DFT results

| crystal | space group | system | method | result |
|---|---|---|---|---|
| Mn2Ca2C3 | C2/m | - | r²SCAN | density 4.07 g/cm³; energy above competing phases 109 meV/atom; cohesive energy 4.87 eV/atom; states at Fermi level 0.34 per eV per atom |
| Ba3Ge2B6O16 | P-1 | evaluated at temperature T = 600 K | r²SCAN | cubic forces at classical thermal displacements percent of harmonic 19; four phonon percent of heat carrying phonons scattering 34; tunnelling percent of conductivity 50 |
| Y5BTe2 | Pbam | - | r2SCAN+rVV10 | electrons per atom (filled shells, Te 5p) 4.4; band centre from the Fermi level (filled shells, Te 5p) -4.37 eV |
| C13H12N4O3S | P2_1/m | - | r2SCAN + spin-orbit coupling | valence spin splitting 0.00 meV; valence spin splitting coefficient α 0.00 eV Å; conduction spin splitting 0.00 meV; conduction spin splitting coefficient α 0.00 eV Å |
| RbTl3Pa2Se6 | C2/m | - | r2SCAN+rVV10 | energy above hull 55 meV/atom; cohesive energy 4.32 eV/atom; density 7.13 g/cm³; formation energy with spin-orbit coupling -1.127 eV/atom |
| SnCu3F8 | C222 | - | r2SCAN+U | field gradient Vzz (Sn) -3.92 ×10²¹ V/m²; field gradient's asymmetry (Sn) 0.76 |
| Cr3GaMn2S8 | R-3m | evaluated at temperature T = 300 K | r²SCAN | lattice thermal conductivity 11 W/(m K); isotopically pure lattice thermal conductivity 11 W/(m K); lattice thermal conductivity in 100 nm grains 5.0 W/(m K); lattice thermal diffusivity 5.6 mm²/s; isochoric heat capacity 1.98 MJ/(m³ K); heat capacity weighted anharmonic linewidth percent of frequency 0.94 |
| K2CuP | Cmcm | holes | HSE06 + spin-orbit coupling | Seebeck coefficient at 300 K (doping 1e+18 per cm³) 596 μV/K; Seebeck coefficient at 300 K (doping 1e+19 per cm³) 400 μV/K; Seebeck coefficient at 300 K (doping 1e+20 per cm³) 219 μV/K; Seebeck coefficient at 300 K (doping 1e+21 per cm³) 103 μV/K |
| C19H16N4S | P-1 | - | r2SCAN+rVV10 | distance to the next valence band 0.07 eV |
| Na2NiCO7P | P1 | - | r2SCAN+U | spin polarisation of current 100 % |
| Fe9ZrY2 | R-3m | - | r2SCAN + spin-orbit coupling | orbital moments (spins along c, Y) -0.005 μB |
| Ag2CrO2 | - | (10-10) film, about 10 Å thick, with Au for the outermost Ag | GGA-PBEsol | density of states within about 0.2 eV of the Fermi level 0.302 states/eV per atom; spin polarisation near the Fermi level 75.20 %; largest spin moment on one atom 2.354 μB |